Q: What does HSE06 hybrid DFT give for nitrogen on the oxygen site in amorphous Zr–Al–O (18.2 at.% Zr, 18.2 at.% Al and 63.6 at.% O) (remark: this method missed its lab check; a learned potential made the glass)?
A: The standard deviation over sites of the vertical charge transition level above the VBM, charge 0 to -1 is 0.35 eV and the standard deviation over sites of the vertical charge transition level above the VBM, charge -1 to 0 is 0.49 eV.

Task: estimate the HSE06 hybrid DFT result for interstitial titanium in amorphous Ti–O (33.3 at.% Ti and 66.7 at.% O) (remark: this method missed its lab check; a learned potential made the glass; only 3 of 6 sites gave a value).
Answer: standard deviation over sites of the vertical charge transition level above the VBM, charge +2 to +3 0.10 eV

Q: What does HSE06 hybrid DFT give for electrons trapped by the film itself in amorphous TeO2 (remark: this method missed its lab check; a learned potential made the glass)?
A: The standard deviation over sites of the vertical charge transition level above the VBM, charge -1 to 0 is 0.50 eV, the standard deviation over sites of the vertical charge transition level above the VBM, charge -1 to -2 is 0.44 eV and the standard deviation over sites of the vertical charge transition level above the VBM, charge -2 to -1 is 0.19 eV.